Formula & Space group & Case & Functional & Remark & Result \\
\hline
W$_5$Si$_3$ & I4/mcm, no. 140 & temp. 300 K & DFT-r2SCAN & metallic, and in good metals electrons carry most of the heat; the lattice part leaves out scattering by electrons, so may be too high & lattice thermal conductivity (a) 12 W/(m K); lattice thermal conductivity (b) 12 W/(m K); lattice thermal conductivity (c) 13 W/(m K) \\
InSbS$_3$ & Pnma, no. 62 & - & r2SCAN+rVV10 & - & highest phonon frequency 324 cm-1; highest longitudinal phonon frequency at gamma 324 cm-1; mean phonon frequency 183 cm-1; Debye temperature of the mean phonon frequency 352 K; widest phonon gap 0 cm-1; zero point energy 34.1 meV/atom \\
MgZn$_3$O$_4$(010) surface & Cm, no. 8 & terminated by MgZn$_3$O$_4$ over MgZn$_3$O$_4$ & DFT-r2SCAN & - & theoretical gap at face 1.82 eV \\
Ti$_4$GaGe$_7$ & I-4m2, no. 119 & - & DFT-r2SCAN & - & nearest neighbours (Ge–Ge) 2.57 Å; nearest neighbours (Ga–Ge) 2.59 Å; nearest neighbours (Ti–Ge) 2.64 Å \\
Sb$_2$Se$_2$S & R3m, no. 160 & - & TASK & - & hole mass (harmonic mean over directions) 0.235 m_e \\
AsSeCl & P63mc & - & DFT (LDA) & doubtful & static permittivity 33.3 \\
Sc$_4$Rh$_7$Sb$_6$ & Im-3m, no. 229 & - & DFT-r2SCAN & - & energy of formation -0.86 eV per atom \\
CaRh$_2$RuO$_6$ & R3, no. 146 & - & DFT-r2SCAN & - & density 6.47 g/cm³ \\
Pt3Si2 & Cmcm & - & DFT-r2SCAN & - & bulk modulus 219 GPa \\
YMg2Au2 & P21/m & - & DFT-r2SCAN & - & colour CIELAB (L*) 81; colour CIELAB (a*) 3; colour CIELAB (b*) 4; colour CIELAB (C*) 5 \\
PdPt2Te4 & C2/m & - & DFT-r2SCAN & - & reflectance (450 nm) 51 %; reflectance (550 nm) 62 %; reflectance (633 nm) 67 %; reflectance (650 nm) 67 % \\
MoCo2IrSi5 & Cm & - & RPA@r2SCAN & - & energy of formation -0.31 eV per atom \\